Calculations on tetradymite-type Sb2SeTe2 with rev-vdW-DF2 yield a conventional cell volume (hexagonal axes, Z = 3) of 475.4 Å³ and a volume per atom of 31.69 Å³.
Calculations on Pb2CoTiO6 [I4mm] with r2SCAN+U yield a cell volume of 267.6 Å³, a number of atoms in the cell of 20 and a volume per atom of 13.38 Å³.
Calculations on GaSb with PBE0 yield a unit cell volume (Z = 4) of 230.2 Å³.
Calculations on CsNaMgCdBi2 [Pmm2] with MACE-MPA-0 (machine-learned potential) yield a unit cell volume (6 atoms) of 223.5 Å³.
Calculations on HfTaW2Si2 [Fmm2] with HSE06 yield a volume of the conventional unit cell (Z = 4) of 374.1 Å³.
Calculations on Fe8N [I4/mmm] with PBE yield a volume of the unit cell (18 atoms) of 201.1 Å³.
With PBEsol, we obtain for Cd2SeTe [R3m] a cell volume V (hexagonal axes) of 1495 Å³ and a number of formula units Z of 12.
Calculations on Rb2WClI5 [I4mm] with PET-MAD-S 1.6 (machine-learned potential) yield a cell volume (18 atoms) of 693.8 Å³.